Formula & Symmetry & Case & Theory & Linear specific heat coefficient γ [mJ/(mol K²)] \\
\hline
Sc₂CoIn & P4/mmm & (110) slab, 6.7 Å film & PBEsol+DMFT & 14.660 \\
W₅Mn₃ & I4/mmm & - & PBEsol+DMFT & 45.208 \\
MgTiCuIn & - & (110) thin film, about 11 Å thick, with Al for the outermost In & PBEsol+DMFT & 16.076 \\
TiIrSi & Pnma & at 5 GPa & PBEsol+DMFT & 6.630 \\
Ti2VC3 & P4/mmm & - & PBEsol+DMFT & 6.138 \\
Co₂Ga₂Sn & P3̄m1 & - & PBEsol+DMFT & 11.360 \\
NbMoB₂ & Amm2 & - & PBEsol+DMFT & 4.256 \\
Ta₆WMo & Cmmm & - & PBEsol+DMFT & 20.648 \\
Y₃CuSe₆ & P1̄ & - & PBEsol+DMFT & 6.14 \\
Ta3WCo2 & Fmm2 & +0.75% biaxial strain in the (001) plane & PBEsol+DMFT & 12.636 \\
LaCoGe3 & I4mm & (100) surface, 6.5 Å film & PBEsol+DMFT & 5.930 \\
TiMoSi₄ & C2/m & - & PBEsol+DMFT & 8.958 \\